| formula | symmetry | method | result |
|---|---|---|---|
| Nb2Te | P4/nmm | r2SCAN+rVV10 | imaginary part of the interband dielectric function at 0.5 eV 50; imaginary part of the interband dielectric function at 0.75 eV 44; imaginary part of the interband dielectric function at 1 eV 37; imaginary part of the interband dielectric function at 1.25 eV 30; imaginary part of the interband dielectric function at 1.5 eV 26; imaginary part of the interband dielectric function at 2 eV 24 |
| RhPt6Cu2 | P42/mnm | r2SCAN | imaginary part of the interband dielectric function at 3 eV 13; imaginary part of the interband dielectric function at 5 eV 4.8 |
| Ca3Cu2In7 | R-3m | r2SCAN | imaginary part of the interband dielectric function at 0.5 eV 83; imaginary part of the interband dielectric function at 0.75 eV 50; imaginary part of the interband dielectric function at 1 eV 43; imaginary part of the interband dielectric function at 1.25 eV 31; imaginary part of the interband dielectric function at 1.5 eV 24; imaginary part of the interband dielectric function at 2 eV 19 |
| Ag4Zn3Ga | P4/mmm | r2SCAN | imaginary part of the interband dielectric function at 0.5 eV 71; imaginary part of the interband dielectric function at 0.75 eV 33; imaginary part of the interband dielectric function at 1 eV 22; imaginary part of the interband dielectric function at 1.25 eV 19; imaginary part of the interband dielectric function at 1.5 eV 20; imaginary part of the interband dielectric function at 2 eV 14 |
| Zr5Si2Sb | I4/mcm | r2SCAN | imaginary part of the interband dielectric function at 3 eV 12; imaginary part of the interband dielectric function at 5 eV 10 |
| Mg3Pd4Ga7 | C2/m | r2SCAN | imaginary part of the interband dielectric function at 3 eV 14; imaginary part of the interband dielectric function at 5 eV 6.3 |
| La2AuAl7 | P4mm | r2SCAN | imaginary part of the interband dielectric function at 0.5 eV 92; imaginary part of the interband dielectric function at 0.75 eV 57; imaginary part of the interband dielectric function at 1 eV 52; imaginary part of the interband dielectric function at 1.25 eV 39; imaginary part of the interband dielectric function at 1.5 eV 32; imaginary part of the interband dielectric function at 2 eV 27 |
| Na15Pb4 | I-43d | r2SCAN | imaginary part of the interband dielectric function at 3 eV 8.4; imaginary part of the interband dielectric function at 5 eV 1.8 |
| Hf6CuBi2 | P-62m | r2SCAN | imaginary part of the interband dielectric function at 3 eV 14; imaginary part of the interband dielectric function at 5 eV 11 |
| Sc4Ir2Cu | R-3m | r2SCAN | imaginary part of the interband dielectric function at 0.5 eV 32; imaginary part of the interband dielectric function at 0.75 eV 26; imaginary part of the interband dielectric function at 1 eV 16; imaginary part of the interband dielectric function at 1.25 eV 20; imaginary part of the interband dielectric function at 1.5 eV 20; imaginary part of the interband dielectric function at 2 eV 16 |
| Ti5Ni4P4 | I4/m | r2SCAN | imaginary part of the interband dielectric function at 3 eV 14; imaginary part of the interband dielectric function at 5 eV 9.9 |
| Na5Sn2 | R-3m | r2SCAN | imaginary part of the interband dielectric function at 0.5 eV 10; imaginary part of the interband dielectric function at 0.75 eV 10; imaginary part of the interband dielectric function at 1 eV 10; imaginary part of the interband dielectric function at 1.25 eV 13; imaginary part of the interband dielectric function at 1.5 eV 9.2; imaginary part of the interband dielectric function at 2 eV 18 |
| Cu2Te2Se5 | C2/m | r2SCAN+rVV10 | imaginary part of the interband dielectric function at 0.5 eV 27; imaginary part of the interband dielectric function at 0.75 eV 21; imaginary part of the interband dielectric function at 1 eV 22; imaginary part of the interband dielectric function at 1.25 eV 18; imaginary part of the interband dielectric function at 1.5 eV 20; imaginary part of the interband dielectric function at 2 eV 24 |
| NiAgZn6 | P4/mmm | r2SCAN | imaginary part of the interband dielectric function at 3 eV 12; imaginary part of the interband dielectric function at 5 eV 4.3 |
| ScPtSi3 | P2/m | r2SCAN | imaginary part of the interband dielectric function at 0.5 eV 43; imaginary part of the interband dielectric function at 0.75 eV 37; imaginary part of the interband dielectric function at 1 eV 29; imaginary part of the interband dielectric function at 1.25 eV 21; imaginary part of the interband dielectric function at 1.5 eV 18; imaginary part of the interband dielectric function at 2 eV 18 |
| ScMg2ZrAg2Au2 | P-4m2 | r2SCAN | imaginary part of the interband dielectric function at 0.5 eV 75; imaginary part of the interband dielectric function at 0.75 eV 46; imaginary part of the interband dielectric function at 1 eV 27; imaginary part of the interband dielectric function at 1.25 eV 19; imaginary part of the interband dielectric function at 1.5 eV 13; imaginary part of the interband dielectric function at 2 eV 12 |
| Ra2NiSb2 | C2/m | r2SCAN+rVV10 | imaginary part of the interband dielectric function at 0.5 eV 12; imaginary part of the interband dielectric function at 0.75 eV 6.2; imaginary part of the interband dielectric function at 1 eV 6.3; imaginary part of the interband dielectric function at 1.25 eV 15; imaginary part of the interband dielectric function at 1.5 eV 16; imaginary part of the interband dielectric function at 2 eV 9.1 |
| Sc4Ge2O | I4/mmm | r2SCAN | imaginary part of the interband dielectric function at 0.5 eV 41; imaginary part of the interband dielectric function at 0.75 eV 20; imaginary part of the interband dielectric function at 1 eV 13; imaginary part of the interband dielectric function at 1.25 eV 14; imaginary part of the interband dielectric function at 1.5 eV 13; imaginary part of the interband dielectric function at 2 eV 14 |
| VIr3 | Pmmn | r2SCAN | imaginary part of the interband dielectric function at 0.5 eV 30; imaginary part of the interband dielectric function at 0.75 eV 36; imaginary part of the interband dielectric function at 1 eV 47; imaginary part of the interband dielectric function at 1.25 eV 57; imaginary part of the interband dielectric function at 1.5 eV 50; imaginary part of the interband dielectric function at 2 eV 49 |
| Er2Ni2In | P4/mbm | r2SCAN | imaginary part of the interband dielectric function at 3 eV 12; imaginary part of the interband dielectric function at 5 eV 6.7 |
| Ca4ScSn3 | I4/mcm | r2SCAN | imaginary part of the interband dielectric function at 0.5 eV 1.2; imaginary part of the interband dielectric function at 0.75 eV 3.2; imaginary part of the interband dielectric function at 1 eV 6.6; imaginary part of the interband dielectric function at 1.25 eV 13; imaginary part of the interband dielectric function at 1.5 eV 16; imaginary part of the interband dielectric function at 2 eV 18 |
| Y3Cu4Zn4 | Immm | r2SCAN | imaginary part of the interband dielectric function at 0.5 eV 111; imaginary part of the interband dielectric function at 0.75 eV 57; imaginary part of the interband dielectric function at 1 eV 33; imaginary part of the interband dielectric function at 1.25 eV 23; imaginary part of the interband dielectric function at 1.5 eV 14; imaginary part of the interband dielectric function at 2 eV 7.3 |
| ScHfZr2P4 | P2/m | r2SCAN | imaginary part of the interband dielectric function at 0.5 eV 39; imaginary part of the interband dielectric function at 0.75 eV 14; imaginary part of the interband dielectric function at 1 eV 10; imaginary part of the interband dielectric function at 1.25 eV 7.8; imaginary part of the interband dielectric function at 1.5 eV 6.9; imaginary part of the interband dielectric function at 2 eV 7.8 |
| Rb6Au2OF | R-3m | r2SCAN+rVV10 | imaginary part of the interband dielectric function at 0.5 eV 19; imaginary part of the interband dielectric function at 0.75 eV 5.3; imaginary part of the interband dielectric function at 1 eV 2.4; imaginary part of the interband dielectric function at 1.25 eV 1.2; imaginary part of the interband dielectric function at 1.5 eV 0.74; imaginary part of the interband dielectric function at 2 eV 1.1 |
| TaReSi | P-62m | r2SCAN | imaginary part of the interband dielectric function at 3 eV 22; imaginary part of the interband dielectric function at 5 eV 13 |
| BaMg2Ag | Cmcm | r2SCAN | imaginary part of the interband dielectric function at 3 eV 5.0; imaginary part of the interband dielectric function at 5 eV 2.2 |
| LaAu2Ga2Sn | P-3m1 | r2SCAN | imaginary part of the interband dielectric function at 3 eV 11; imaginary part of the interband dielectric function at 5 eV 6.5 |
| ScRuSn | I4/mmm | r2SCAN | imaginary part of the interband dielectric function at 3 eV 14; imaginary part of the interband dielectric function at 5 eV 9.1 |
| Sc2Pt2Si | C2/c | r2SCAN | imaginary part of the interband dielectric function at 3 eV 11; imaginary part of the interband dielectric function at 5 eV 9.7 |
| Zr4Ni3Pt | Pmm2 | r2SCAN | imaginary part of the interband dielectric function at 0.5 eV 68; imaginary part of the interband dielectric function at 0.75 eV 58; imaginary part of the interband dielectric function at 1 eV 43; imaginary part of the interband dielectric function at 1.25 eV 33; imaginary part of the interband dielectric function at 1.5 eV 26; imaginary part of the interband dielectric function at 2 eV 20 |
| Mg6NiPd5 | Cmmm | r2SCAN | imaginary part of the interband dielectric function at 0.5 eV 50; imaginary part of the interband dielectric function at 0.75 eV 29; imaginary part of the interband dielectric function at 1 eV 19; imaginary part of the interband dielectric function at 1.25 eV 15; imaginary part of the interband dielectric function at 1.5 eV 13; imaginary part of the interband dielectric function at 2 eV 11 |
| LaAu10Bi | Pmmm | r2SCAN | imaginary part of the interband dielectric function at 3 eV 11; imaginary part of the interband dielectric function at 5 eV 6.1 |